Computed values

tetragonal La2IrPdZn (space group P4/nmm) was studied in r²SCAN, where its energy width ΔE of the hyperbolic window equals 0.00 eV and its interband ε_2 averaged over 800–2500 nm equals 31.
orthorhombic YZr2Al (space group Cmcm) was studied in r²SCAN, where its Re(ε) at 633 nm equals -3.7 and its dielectric loss factor ε″ at 633 nm wavelength equals 14.
tetragonal Sc6CoRu (space group I4/mmm) was studied in r²SCAN (remark: metallic, and in good metals electrons carry most of the heat), where its Pugh's ratio B/G equals 1.91, its longitudinal sound velocity v_L equals 5.40 km/s, its sound velocity v_T (shear mode) equals 3.00 km/s, its average sound velocity equals 3.34 km/s, its Debye temperature θ_D equals 362 K and its minimal lattice thermal conductivity (k_min) equals 0.84 W/(m·K).
rhombohedral Cs2Zn3NpF12 (space group R-3m) was studied in r²SCAN+U, where its site-resolved magnetic moment (Np) equals 2.58 μB.